Calculated properties

Within GGA-PBE, Al6P5As (P3m1) is found to have a hole mass (harmonic mean over directions) of 0.390 m_e.

magnesite (MgCO<sub>3</sub>) (+1% biaxial strain parallel to (0001)) was studied in TPSS, where its hole mass (harmonic mean over directions) equals 3.125 m_e, its energy relative to the unstrained cell equals 1.375 meV/atom and its mean in-plane stress, positive in tension equals 2.709 GPa.

ordered InSe<sub>0.5</sub>S<sub>0.5</sub> (P-6m2) was studied in r2SCAN+D4, where its hole mass (harmonic mean over directions) equals 0.255 m_e.

half-Heusler NiScSb (+1% biaxial strain parallel to (111)) was studied in GGA-PBEsol (remark: doubtful: the gap is so narrow that the bands may be inverted), where its hole mass (harmonic mean over directions) equals 0.356 m_e.

zincblende SiC (uniaxial ε_[110] = -2.4%, ε<sub>⊥</sub> = 0) was studied in GFN1-xTB (tight binding), where its hole mass (harmonic mean over directions) equals 0.748 m_e, its energy relative to the unstrained cell equals 8.645 meV/atom and its uniaxial stress, positive in tension equals -10.41 GPa. Experiment gives unstrained SiC (3C, F-43m) a hole mass of 0.45 m_e.

Within r²SCAN, AlB<sub>2</sub>N<sub>2</sub>P (I-4m2) ([100] axis strained uniaxially by -3.6%) is found to have a hole mass (harmonic mean over directions) of 0.330 m_e.

Within GGA-PBEsol, rock-salt LiCl (Fm-3m) (remark: doubtful) is found to have a hole mass (harmonic mean over directions) of 1.114 m_e.

Within PBE+D3(BJ), PbCdI4 (P2/m) (remark: doubtful) is found to have a hole mass (harmonic mean over directions) of 1.084 m_e.

rutile SnO2 (P42/mnm) (+0.75% biaxial strain in the (001) plane) was studied in GGA-PBEsol, where its hole mass (harmonic mean over directions) equals 1.431 m_e, its energy relative to the unstrained cell equals 1.094 meV/atom and its mean in-plane stress, positive in tension equals 2.078 GPa.

Within RPBE, BN (F-43m) (+2% biaxial strain parallel to (001)) is found to have a hole mass (harmonic mean over directions) of 0.521 m_e, an energy relative to the unstrained cell of 12.77 meV/atom and a mean in-plane stress, positive in tension of 16.31 GPa.

Within PBE+D3(BJ), MgSiO<sub>3</sub> (R-3c) (remark: doubtful) is found to have a hole mass (harmonic mean over directions) of 3.097 m_e.

Within r²SCAN, CsAu3Te2 (P-3m1) is found to have a hole mass (harmonic mean over directions) of 0.944 m_e.

HfSnGeSiO8 (P2) (2 + 2 superlattice) was studied in GGA-PBEsol (remark: doubtful), where its hole mass (harmonic mean over directions) equals 2.829 m_e.

Zn<sub>5</sub>CdS<sub>6</sub> (P3m1) (under 1 GPa) was studied in GGA-PBEsol, where its hole mass (harmonic mean over directions) equals 0.544 m_e.

Within PBE+SOC, YScAlN3 (P3m1) is found to have a hole mass (harmonic mean over directions) of 0.429 m_e.

Within r²SCAN, Sc<sub>3</sub>In<sub>4</sub>GaBAl<sub>3</sub>N<sub>12</sub> (P3) is found to have a hole mass (harmonic mean over directions) of 0.756 m_e and an energy of mixing from Sc3Ga5BAl3N12 and Sc3In5BAl3N12 in the P31m structure of -6.003 meV/atom.

fluorite-type HgF<sub>2</sub> was studied in optB88-vdW, where its hole mass (harmonic mean over directions) equals 2.695 m_e.

Cs2AgBiCl6 double perovskite (Fm-3m) was studied in GGA-PBEsol, where its hole mass (harmonic mean over directions) equals 0.393 m_e.

Al<sub>3</sub>As<sub>2</sub>Sb (I-4m2) was studied in DFT-LDA, where its hole mass (harmonic mean over directions) equals 0.213 m_e, its shear modulus (Hill average) equals 36.65 GPa, its Young's modulus (Hill average) equals 93.30 GPa, its elastic constant C11 equals 125.3 GPa and its elastic constant C12 equals 29.13 GPa.

rhombohedral NaN<sub>3</sub> was studied in GGA-PBEsol, where its hole mass (harmonic mean over directions) equals 2.232 m_e, its elastic constant C11 equals 34.88 GPa, its elastic constant C12 equals 12.61 GPa, its elastic constant C13 equals 20.33 GPa and its elastic constant C33 equals 96.11 GPa.

Within TASK, InNaSe<sub>2</sub> (R-3m) (at the lattice parameters of NaInS<sub>2</sub>) is found to have a hole mass (harmonic mean over directions) of 0.624 m_e.

Within GGA-PBEsol, ordered Cd<sub>0.75</sub>Zn<sub>0.25</sub>Te<sub>0.5</sub>Se<sub>0.5</sub> (Amm2) ([001] axis strained uniaxially by -1.2%) is found to have a hole mass (harmonic mean over directions) of 0.134 m_e, an energy relative to the unstrained cell of 0.415 meV/atom and a uniaxial stress, positive in tension of -0.323 GPa.

ordered Zr<sub>0.5</sub>Ti<sub>0.5</sub>Cl<sub>4</sub> (P2) was studied in DFT-LDA (remark: doubtful), where its hole mass (harmonic mean over directions) equals 1.325 m_e.

InTl<sub>2</sub>Cl<sub>3</sub> (Cmmm) was studied in WC, where its hole mass (harmonic mean over directions) equals 0.361 m_e.

Within r²SCAN, Cd2ZnSeTe2 (I-4m2) is found to have a hole mass (harmonic mean over directions) of 0.218 m_e.

Within GGA-PBEsol, Al2InN3 (P-3m1) (remark: doubtful) is found to have a hole mass (harmonic mean over directions) of 0.678 m_e.

Within WC+SOC, rocksalt CaSe (Fm-3m) (under 6 GPa) is found to have a hole mass (harmonic mean over directions) of 0.341 m_e.

Within PBEsol+D3(BJ), T2-Al<sub>2</sub>MgC<sub>2</sub> (P-3m1) ([11-20] axis strained uniaxially by +1%) (remark: doubtful) is found to have a hole mass (harmonic mean over directions) of 0.604 m_e.

Within LAK, HfZrGe2O8 (I-4) (remark: doubtful) is found to have a hole mass (harmonic mean over directions) of 1.554 m_e.

Within r²SCAN, ordered PbTe<sub>0.25</sub>S<sub>0.25</sub>Se<sub>0.5</sub> (I4/mmm) is found to have a hole mass (harmonic mean over directions) of 0.124 m_e.

Within r2SCAN+D3(BJ), ordered ZrS<sub>1.4</sub>Se<sub>0.6</sub> (P3m1) (remark: doubtful: the gap is so narrow that the bands may be inverted) is found to have a hole mass (harmonic mean over directions) of 0.279 m_e.

Within DFT-LDA, a sheet of AgBiCl4 (+4% uniaxial strain along a shortest lattice vector, other dimensions held) (remark: doubtful) is found to have a hole mass (harmonic mean over directions) of 1.297 m_e.